First-principles data

With r2SCAN+rVV10, we obtain for Hf₂TiS₆ (C2/m) a highest lattice vibrational frequency of 363 cm-1, a highest longitudinal-optic mode frequency at the Brillouin zone centre of 363 cm-1, an arithmetic mean of the phonon frequencies of 219 cm-1, a Debye temperature θD from the average phonon frequency of 421 K, a width of the largest phonon bandgap of 0 cm-1 and a vibrational zero-point energy of 40.8 meV per atom.

With PET-MAD-S 1.6+D3(BJ) (machine-learned potential), we obtain for Rb4SSe (P4/mmm) (-0.5% biaxial strain in the (001) plane) an E_strain of 0.197 meV per atom and an average in-plane stress (tensile positive) of -0.163 GPa.